Computed values

With r2SCAN meta-GGA, we obtain for VIn₃Mg₂S₈ in #166 a quadrupole coupling size (In) of 57.4 MHz, a highest NQR line (In) of 9.50 MHz, a field gradient Vzz (V) of 6.79 ×10²¹ V/m², a field gradient's asymmetry (V) of 0.95, a quadrupole coupling size (V) of 8.54 MHz and a highest NQR line (V) of 1.65 MHz.